Computed values

Sc$_{2}$Cu$_{2}$Be$_{15}$ (C2/m) by PBE -> volume of the conventional unit cell (Z = 2) 378.9 Å³
Mn5Al8 (C2/m) by r2SCAN -> volume of the conventional unit cell (Z = 4) 732.2 Å³, volume per atom 14.08 Å³
CdHgSeTe (Pmm2) by r2SCAN -> volume of the conventional unit cell (4 atoms) 128.8 Å³, volume per atom 32.21 Å³
NbNi (P2$_{1}$/m) by LDA -> volume of the conventional unit cell 54.00 Å³, number of atoms in the cell 4, volume per atom 13.50 Å³
YUSe4 (C2/m) by r2SCAN+rVV10 -> volume of the conventional unit cell (12 atoms) 358.8 Å³, volume per atom 29.90 Å³
Hg2SiO4 (Fddd) by HSE06 -> volume of the conventional unit cell (56 atoms) 843.9 Å³
CoRu$_{2}$Al$_{3}$ (P-3m1) by AM05 -> volume of the conventional unit cell (6 atoms) 75.42 Å³
Zn3SSeTe (Cm, #8) by LDA -> volume of the conventional unit cell 268.8 Å³, number of formula units Z 2
ZnTcF$_{6}$ (P-31c) by r2SCAN -> volume of the conventional unit cell 200.6 Å³, number of formula units Z 2
cubic double perovskite Cs$_{2}$AgFeBr$_{6}$ by r2SCAN+rVV10 -> volume of the conventional unit cell (Z = 4) 1228 Å³
SnSc$_{2}$Se$_{2}$Te$_{2}$ (P1) by r2SCAN -> volume of the conventional unit cell (14 atoms) 399.2 Å³, volume per atom 28.52 Å³
Pb$_{4}$Se$_{3}$S (Pm-3m) by PBE -> volume of the conventional unit cell (8 atoms) 235.2 Å³, volume per atom 29.40 Å³
MgCu2Ga (I-4m2) by MACE-MPA-0 (machine-learned potential) -> volume of the conventional unit cell (8 atoms) 115.3 Å³, volume per atom 14.42 Å³
aluminate sodalite Sr$_{4}$Al$_{6}$O$_{12}$S by SevenNet-l3i5 (machine-learned potential) -> volume of the conventional unit cell 816.9 Å³, number of formula units Z 2
CsVCl$_{6}$ (F-43m) by SevenNet-l3i5 (machine-learned potential) -> volume of the conventional unit cell (32 atoms) 1150 Å³
NaLi$_{3}$Cl$_{4}$ (Pm-3m) by rev-vdW-DF2 -> volume of the conventional unit cell 147.9 Å³, number of formula units Z 1, volume per atom 18.48 Å³
Sc2InGa4AlAs8 (Pm) by LDA -> volume of the conventional unit cell (16 atoms) 387.1 Å³
BaPdAl$_{3}$ (I4mm) by PBEsol -> volume of the conventional unit cell (10 atoms) 217.9 Å³
LiAg2CuSi2S6 (Pc) by HSE06 -> volume of the conventional unit cell (Z = 2) 485.8 Å³
Mn$_{4}$NiTe$_{2}$ (I4/mcm) by r2SCAN -> volume of the conventional unit cell 542.1 Å³, number of formula units Z 4
LiCuSe (P6$_{3}$/mmc) by SevenNet-l3i5 (machine-learned potential) -> volume of the conventional unit cell 102.4 Å³, number of atoms in the cell 6
MoPbO$_{4}$ (I4$_{1}$md) by r2SCAN -> volume of the conventional unit cell 346.1 Å³, number of formula units Z 4
La$_{2}$Ni$_{2}$SnSiC$_{2}$ (P4mm) by PBEsol -> volume of the conventional unit cell 137.2 Å³, number of atoms in the cell 8
VCoGe$_{2}$ (P4/nmm) by LDA -> volume of the conventional unit cell 104.3 Å³, number of atoms in the cell 8
HfNbN$_{2}$ (P4/mmm) by PBEsol -> volume of the conventional unit cell 43.90 Å³, number of atoms in the cell 4
La4In5Te13 (Pbam) by r2SCAN+D4 -> volume of the conventional unit cell (44 atoms) 1467 Å³, volume per atom 33.34 Å³
HfTiBr$_{6}$Cl$_{2}$ (P2) by PET-MAD-S 1.6+D3(BJ) (machine-learned potential) -> volume of the conventional unit cell 299.3 Å³, number of formula units Z 1
Tl$_{4}$PbTe$_{3}$ (I4/mcm) by r2SCANh -> volume of the conventional unit cell 1069 Å³, number of formula units Z 4, volume per atom 33.40 Å³
La4Sb3 (I-43d) by r2SCAN+rVV10 -> volume of the conventional unit cell (Z = 4) 906.6 Å³
CaRuPdIn (F-43m) by PET-OMat-S (machine-learned potential) -> volume of the conventional unit cell 298.4 Å³, number of formula units Z 4
Ta3Mo5 (I4mm) by r2SCAN -> volume of the conventional unit cell 262.6 Å³, number of atoms in the cell 16
Cu$_{2}$GeS$_{2}$Se (Imm2) by PET-OMat-S (machine-learned potential) -> volume of the conventional unit cell (Z = 2) 238.4 Å³